DFT-r2SCAN gives AuCu5 (P-62m) an average volume per atom of 13 Å^3/atom.

r2SCAN+rVV10 predicts that monoclinic TlNbOBr4 (C2, monoclinic) has a Pugh's ratio B/G of 1.49, a longitudinal elastic wave velocity (vl) of 2.70 km s⁻¹, a transverse speed of sound of 1.61 km s⁻¹, a mean sound velocity vm of 1.78 km s⁻¹, a Debye temperature of 177 K and a glass limit of κ_lat of 0.37 W/m·K.